DFT results

Formula & Space group & Case & Method & Volume [Å^3/atom] \\
\hline
Cs2LiPS4 & P-1 & - & r²SCAN+rVV10 & 27.8 \\
CLiSc & F-43m, cubic & ε_[111] = +1%, uniaxial & DFT (PBEsol) & 12.2 \\